barium ruthenium oxide Ba3RuO7 in P4/mbm, #127 / HSE06 / theoretical lowest direct bandgap: 0.50 eV / bandgap calculated with spin–orbit coupling (SOC): 0.36 eV / theoretical Eg^dir (with SOC): 0.45 eV
scandium copper silver selenide Sc3CuAg2Se6 in P-31m, #162 / HSE06 / theoretical Eg: 1.37 eV